1. Au₂Hf (No. 139): DFT-r2SCAN cell volume 110.1 Å³, number of atoms in the cell 6, volume per atom 18.35 Å³
2. Fe₃Nb₂Zr₁₄ (No. 191): DFT-r2SCAN cell volume 392.5 Å³, number of atoms in the cell 19
3. alpha-As2Te3 (C2/m): rVV10 cell volume 608.6 Å³, number of formula units Z 4
4. WS2 (P63/mmc): DFT (LDA) cell volume 103.2 Å³, number of atoms in the cell 6, volume per atom 17.20 Å³
5. ZrScPd4Zn6 (I4mm): N12 cell volume (Z = 2) 370.5 Å³
6. Pd₄Ru₃Fe₈Mn (No. 99): DFT-PBEsol (remark: doubtful) cell volume (16 atoms) 197.2 Å³
7. magnesium telluride (No. 216): DFT (LDA) cell volume (8 atoms) 257.8 Å³
8. Cu₄PtNi₃ (No. 10): MACE-MPA-0 (machine-learned potential) cell volume (Z = 1) 96.89 Å³